Fm-3m CaSe(100) on F-43m CdSe(110) | r2SCAN+rVV10 | W_sep: 0.603 J/m² | shortest film–substrate distance: 2.82 Å | interfacial dipole shift: -1.43 eV
Ca5Ge2Te2 in Cmce, orthorhombic | r2SCAN+rVV10 shifted to the HSE06 gap | theoretical absorption edge offset above Eg: 0.15 eV | direct optical absorption onset E_onset at 10 μm⁻¹: 1.94 eV | direct absorption coefficient at 589 nm: 7.4 per μm | ideal solar conversion efficiency of a 0.5 micron thick PV cell without phonon-assisted absorption: 26.5 %
AmCmV2O8 in I-4m2, tetragonal | r2SCAN | number of electrons in occupied 5f states per curium atom: 7.1 | center of gravity of occupied Cm 5f states relative to the valence band edge Ev: -1.74 eV | vanadium 3d occupation number per atom: 2.9 | normalized first moment of the occupied V 3d projected density of states about the VBM: -4.93 eV | oxygen 2p occupation number per atom: 4.7 | normalized first moment of the occupied O 2p projected density of states about the VBM: -3.94 eV
CrBaRbCl6 in P-31c, trigonal | r2SCAN+U+rVV10 | magnetic moment per atom: 0.33 Bohr magnetons per atom
NiFe2Cr in Cmm2, orthorhombic | r2SCAN | product of resistivity and electron mean free path along the least favourable axis: 14.9 ×10⁻¹⁶ Ω m² | transport spin polarization Pt: 38 %
KSe3 in C2, monoclinic | HSE06 | ε∞: 6.47 | refractive index: 2.54 | birefringence Δn: 0.881 | below-bandgap Fresnel reflectance: 0.190 | electronic polarizability: 18.7 Å³ per formula unit
Fm-3m ZrN(100) on P6/mmm CoSn(10-10) | r2SCAN+rVV10 | W_sep: 2.43 J/m² | shortest film–substrate distance: 1.84 Å | contact potential difference Φ(ZrN) − Φ(CoSn): -2.14 eV
LuAgCs2Cl6 in Fm-3m, cubic | HSE06 | theoretical energy band gap: 5.24 eV
Ga5MoSc2 in I4mm, tetragonal | r2SCAN | atomic volume: 16.6 A^3/atom
P4/nmm LaCuOS(101) on Pnma BaCu2S2(001) | r2SCAN+rVV10 with HSE06 band edges | band offset VBM(LaCuOS) − VBM(BaCu2S2): -0.331 eV | band offset CBM(LaCuOS) − CBM(BaCu2S2): 0.494 eV
RuTa3 in Pm-3n, cubic | r2SCAN | principal EFG component Vzz at the Ta site: 23.7 ×10²¹ V/m² | Ta-site field-gradient asymmetry parameter: 0.00 | Ta quadrupolar coupling magnitude: 1819 MHz | maximum tantalum nuclear quadrupole resonance (NQR) frequency: 390 MHz | principal EFG component Vzz at the Ru site: 0.00 ×10²¹ V/m²
AuGeSb2 in I-42d, tetragonal | r2SCAN+rVV10 | average interband ε₂ between 800 and 2500 nm: 17
RhMg2Sc2 in I4/mmm, tetragonal | r2SCAN | bulk modulus B: 63 GPa
olivine-type TmNaGeO4 | r2SCAN | band center of the strongest IR absorption: 650 cm⁻¹ | integrated IR intensity (strongest peak): 524 km/mol | total IR intensity: 3902 km/mol | highest polar LO phonon frequency: 863 cm⁻¹
film of lanthanum zirconate (110) (Fd-3m) on CsAuCl3(112) (I4/mmm) | r2SCAN+rVV10 with HSE06 band edges | band offset VBM(La2Zr2O7) − VBM(CsAuCl3): -0.338 eV | band offset CBM(La2Zr2O7) − CBM(CsAuCl3): 4.37 eV
C8H8Cl2O6 in P21/c, monoclinic | r2SCAN+rVV10 | hull distance: 159 meV/atom | atomisation energy per atom: 4.81 eV atom⁻¹ | theoretical density: 1.83 g/cm^3
PdPtFe4 in F-43m, cubic | LDA | atomic volume: 11.9 A^3/atom
orthorhombic vanadium pentoxide in Pmmn, orthorhombic, F atom occupying an O lattice site (F(O)), site 4e at 0.25 0.1 0.49, in the growth that favours it most | r2SCAN+rVV10 with HSE06 band edges | defect formation energy at the valence band maximum (q = +1): -2.03 eV | defect formation energy at the valence band maximum (q = 0): 0.40 eV
ordered Cd0.75Zn0.25S in P-43m, cubic | HSEsol (remark: without LO-TO splitting) | top zone-centre optical mode: 307 cm⁻¹
AlCaLiN2 in P21/c, monoclinic, at 300 K | r2SCAN | lattice component of thermal conductivity (κl): 9.9 W/(m K) | monoisotopic lattice thermal conductivity: 10 W/(m K) | lattice thermal conductivity at a grain size of 100 nm: 6.2 W/(m K) | thermal diffusivity due to phonons: 3.8 mm²/s | volumetric heat capacity at constant volume: 2.59 MJ/(m³ K) | heat-capacity-weighted mean anharmonic linewidth relative to frequency (%): 1.3
RhCr8 in I4/mmm, tetragonal | r2SCAN | Fermi-level DOS projected onto Cr 3d orbitals (per eV per Cr atom): 0.47 | Fermi-level DOS projected onto Rh 4d orbitals (per eV per Rh atom): 1.36
Be2PN3 in Cmc21, orthorhombic, Cu atom occupying a Be lattice site (Cu(Be)), in the growth that favours it most | r2SCAN with HSE06 band edges | formation energy with the Fermi level at midgap: 2.77 eV
Ni3Co3Ir2 in Pmn21, orthorhombic, 2 + 2 superlattice | HSE06 | magnetic moment per atom: 1.37 Bohr magnetons per atom
Cu2RhMg3 in P4/mmm, tetragonal | PET-OMAD-S (machine-learned potential) | lowest optical-branch frequency at the BZ center (negative for an imaginary mode): 106.7 cm⁻¹